WC gives K4Li4SeSTe2 (space group I4mm) a mixing enthalpy with respect to P4mm K2Li2SeTe and P4mm K2Li2STe of -0.040 meV/atom.